DFT results

trigonal Ca2Mg(CO3)3 in P31c was studied in r2SCAN meta-GGA, where its mean Bader charge (Ca) equals 1.67 e, its mean Bader charge (Mg) equals 1.78 e, its mean Bader charge (C) equals 2.37 e and its mean Bader charge (O) equals -1.36 e.
tetragonal Ti2FeIrCo2Al2 in P-4m2 was studied in r2SCAN meta-GGA (remark: doubtful), where its density of states within about 0.2 eV of the Fermi level equals 0.233 states/eV per atom, its spin polarisation near the Fermi level equals 98.32 %, its shear modulus (Hill average) equals 118.4 GPa, its Young's modulus (Hill average) equals 290.6 GPa, its elastic constant C11 equals 349.2 GPa and its elastic constant C12 equals 65.78 GPa.
hexagonal CaAuAs (calcium gold arsenide) in P-6m2 was studied in r2SCAN meta-GGA, where its density of states within about 0.2 eV of the Fermi level equals 0.235 states/eV per atom and its mean Fermi velocity equals 4.437 10⁵ m/s.
Within HSE06 hybrid DFT, La2RuAuN in P4/mmm is found to have a theoretical band gap of 0.0 eV.
B2 NiAl was studied in PBE+D3, where its elastic constant C33 equals 227 GPa, its elastic constant C44 equals 132 GPa and its elastic constant C66 equals 132 GPa. In the lab, it shows a C44 of 116.8 GPa (single crystal).
tetragonal Cu-Al compound Cu3Al in I4/mmm was studied in r2SCAN meta-GGA, where its lowest optical phonon at the zone centre (negative if imaginary) equals 153.9 cm⁻¹.
orthorhombic Nb-Pd compound NbPd2 in Immm (at 600 K) was studied in r2SCAN meta-GGA, where its median free path (heat carriers) equals 6.8 nm, its median speed (heat carriers) equals 2.1 km/s and its median lifetime (heat carriers) equals 3.5 ps.
Within r2SCAN meta-GGA, orthorhombic BaAu2Si2 (barium gold silicide) in Fddd is found to have a resistivity times mean free path along worst axis of 39.2 ×10⁻¹⁶ Ω m².
Within r2SCAN meta-GGA, tetragonal Sr2Zn3As2O2 in I4/mmm is found to have a magnetic moment of 0.0 μB/atom.
A C atom occupying an O lattice site in monoclinic Tb3ONSe2 in C2/m was studied in r²SCAN with HSE06 band edges (remark: further charges may be stable), where its emission width at 300 K (hole capture at charge -1) equals 0.41 eV.
YbMgGa4 in P-6m2 was studied in r2SCAN meta-GGA, where its resistivity rise at 300 K equals 0.36 % per K, its resistivity at 77 K equals 4.1 μΩ cm, its resistivity of 8nm wire along best of three axes at 300 K equals 44 μΩ cm, its current weighted mean free path at 300 K equals 16 nm, its Drude lifetime at 300 K equals 23 fs and its electronic thermal conductivity by Wiedemann Franz at 300 K equals 32 W/(m K).
ThCoGe2 in Cmcm was studied in Eliashberg theory (on r²SCAN's linear response, with PBEsol's spin-orbit correction), where its Sommerfeld coefficient γ in r2SCAN, with any correction for spin-orbit coupling equals 6.94 mJ/(mol K²), its superconducting temperature by anisotropic Eliashberg theory in r2SCAN, with any correction for spin-orbit coupling equals 0.6 K, its electron-phonon coupling λ equals 0.43, its superconducting temperature by isotropic Eliashberg theory equals 0.4 K, its London penetration depth without defects in r2SCAN, with any correction for spin-orbit coupling equals 61 nm and its coherence length without defects in r2SCAN, with any correction for spin-orbit coupling equals 1093 nm.